- HgTl4P4Te (R3m, No. 160): DFT (LDA) conventional cell volume (hexagonal axes) 841.8 Å³, number of atoms in the cell 30
- Sr2MgBi2 (Cmc2_1, No. 36): r2SCAN+D3(BJ)-ATM conventional cell volume 705.2 Å³, number of atoms in the cell 20
- MgZn7O8 (Pm): DFT-PBE conventional cell volume 199.5 Å³, number of formula units Z 1, volume per atom 12.47 Å³
- double perovskite Ba2ScNbO6: SCAN conventional cell volume (Z = 4) 563.0 Å³
- Na3Tl3VBr8 (R-3m): r2SCAN+U+rVV10 conventional cell volume (hexagonal axes) 1410 Å³, number of formula units Z 3
- La2MoO4(SeO3)2 (P-1): DFT-r2SCAN conventional cell volume 458.7 Å³, number of atoms in the cell 30
- Ti3Ru2Pt (P4/mmm): DFT-PBEsol conventional cell volume 87.29 Å³, number of atoms in the cell 6
- (PCl4)(Cl2)(Br3) (P1, No. 1): r2SCAN+D4 conventional cell volume 321.0 Å³, number of formula units Z 1, volume per atom 32.10 Å³
- ScAsSe3 (P6_3/m, No. 176): r2SCAN+rVV10 conventional cell volume 818.1 Å³, number of formula units Z 6
- Hf4P3O (Cmmm, No. 65): DFT-r2SCAN conventional cell volume 260.4 Å³, number of formula units Z 2, volume per atom 16.27 Å³
- TeSe2 (R-3m): HSE06+D3 conventional cell volume (hexagonal axes) 497.6 Å³, number of atoms in the cell 18
- tantalum monosulfide (TaS) (P6_3/mmc, No. 194): HSEsol conventional cell volume 59.25 Å³, number of atoms in the cell 4
- TiNb4Mo3 (P4/mmm, No. 123): DFT-r2SCAN conventional cell volume (8 atoms) 134.4 Å³
- Hg2S (Pnma, No. 62): r2SCAN+rVV10 conventional cell volume (12 atoms) 301.6 Å³, volume per atom 25.13 Å³
- GdFe4Ga2Al6 (Immm, No. 71): DFT-PBE conventional cell volume 381.9 Å³, number of formula units Z 2
- LiV2Se4 (C2/m, No. 12): DFT-r2SCAN conventional cell volume (Z = 2) 279.0 Å³, volume per atom 19.93 Å³